Simulation summary

LaMnO3 (lanthanum manganite) (C2/c) by DFT-HSE06 → theoretical band gap in one spin channel 5.07 eV
β-V2O(PO4) (I4_1/amd) by DFT-HSE06 → theoretical band gap in one spin channel 5.11 eV